Computed values

Within r²SCAN+rVV10, VMoNF5 in Pc is found to have a cell volume of 205.9 Å³ and a number of atoms in the cell of 16.
monoclinic Ag4SnSiS6 in #8 was studied in PET-OMat-S (machine-learned potential), where its volume of the unit cell equals 560.7 Å³ and its number of formula units Z equals 2.
Within r²SCAN+D3(BJ)-ATM, hexagonal ZnHf4InC2 in #187 is found to have a unit cell volume (8 atoms) of 134.4 Å³ and a volume per atom of 16.80 Å³.
tetragonal Sc2ZrZn3 in #123 was studied in r²SCAN, where its cell volume equals 110.5 Å³ and its number of formula units Z equals 1.
Within r²SCAN+rVV10, monoclinic Sr20Ag33 in #12 is found to have a unit cell volume of 2838 Å³, a number of formula units Z of 2 and a volume per atom of 26.77 Å³.
tetragonal CsLiUF8 in #82 was studied in r²SCAN, where its volume of the unit cell equals 390.9 Å³ and its number of formula units Z equals 2.
tetragonal MgPdCu2H4 in #121 was studied in HSE06, where its unit-cell volume equals 146.2 Å³ and its number of formula units Z equals 2.
Within r²SCAN, orthorhombic BaHgS2 in #26 is found to have a cell volume of 455.2 Å³ and a number of atoms in the cell of 16.
Ruddlesden-Popper Ba2ZrO4 was studied in PBE, where its volume of the conventional unit cell (Z = 2) equals 242.2 Å³.
Within r²SCAN, rhombohedral Ni3AuSi6 in #166 is found to have a unit cell volume (hexagonal axes) of 409.5 Å³ and a number of formula units Z of 3.
monoclinic Mn3ReO6 in #7 was studied in r²SCAN, where its cell volume equals 213.8 Å³, its number of atoms in the cell equals 20 and its volume per atom equals 10.69 Å³.
Within r²SCAN, orthorhombic germanium(II) fluoride in #19 is found to have a unit cell volume (Z = 4) of 195.7 Å³ and a volume per atom of 16.31 Å³.
Within SG4, orthorhombic Y3Sn4 in #63 is found to have a cell volume V of 740.2 Å³, a number of formula units Z of 4 and a volume per atom of 26.44 Å³.
YSc3In4Al4N12 in P3m1 was studied in PBEsol, where its volume of the unit cell (Z = 1) equals 263.1 Å³.
Within r²SCAN, cubic CsAu2Sb in #227 is found to have a unit cell volume of 1662 Å³ and a number of atoms in the cell of 32.
TaWS2Se2 in P3m1 was studied in LDA, where its cell volume (Z = 1) equals 112.9 Å³.
monoclinic TaSnSe4 in #10 was studied in rVV10, where its volume of the conventional unit cell (Z = 1) equals 156.0 Å³.
cubic Mg6Sb2N in #225 was studied in PBEsol, where its cell volume equals 692.7 Å³, its number of formula units Z equals 4 and its volume per atom equals 19.24 Å³.
orthorhombic MgSnS3 in #62 was studied in vdW-DF2 (remark: doubtful: it relaxed to a cell whose proportions differ from the given one's by over 8%), where its unit cell volume (20 atoms) equals 464.3 Å³ and its volume per atom equals 23.22 Å³.
Within PET-OMat-S+D3(BJ) (machine-learned potential), Ga3Al3As2PSb3 in P31c is found to have a conventional cell volume (Z = 2) of 604.8 Å³ and a volume per atom of 25.20 Å³.
trigonal WMoAl10 in #149 was studied in EAM (force field), where its volume of the conventional unit cell equals 203.8 Å³ and its number of formula units Z equals 1.
tetragonal CsRh2Ge2 in #139 was studied in r²SCAN+rVV10, where its unit cell volume equals 245.1 Å³ and its number of atoms in the cell equals 10.
tetragonal BaSnTe2 in #123 was studied in LDA, where its conventional cell volume (4 atoms) equals 144.5 Å³.
orthorhombic MgZrN2 in #46 was studied in PET-MAD-S 1.6 (machine-learned potential), where its unit cell volume (Z = 4) equals 280.3 Å³.
Within r²SCAN, rhombohedral Mg3Zn4S5Se2 in #160 is found to have a unit-cell volume (hexagonal axes) of 914.9 Å³ and a number of atoms in the cell of 42.
Within PET-MAD-S 1.6 (machine-learned potential), cubic Ag3Sn in #225 is found to have a unit cell volume of 303.8 Å³, a number of atoms in the cell of 16 and a volume per atom of 18.99 Å³.
Within HSE06, orthorhombic HfMo5 in #65 is found to have a volume of the unit cell of 193.9 Å³ and a number of formula units Z of 2.
Within r²SCAN, cubic LuScPtAu in #216 is found to have a unit cell volume (Z = 4) of 313.3 Å³ and a volume per atom of 19.58 Å³.
Within r²SCAN, Mg3VO4 in P4/mmm is found to have a conventional cell volume of 75.92 Å³, a number of atoms in the cell of 8 and a volume per atom of 9.490 Å³.
tetragonal Ca3AgMg2 in #123 was studied in r²SCAN, where its unit cell volume equals 174.4 Å³, its number of formula units Z equals 1 and its volume per atom equals 29.07 Å³.
Within PET-OMat-S (machine-learned potential), tetragonal V2Ni4AlGa5 in #139 is found to have a volume of the unit cell (24 atoms) of 309.2 Å³.
GaAlP2 in P3m1 was studied in LDA, where its volume of the unit cell equals 79.48 Å³, its number of formula units Z equals 1 and its volume per atom equals 19.87 Å³.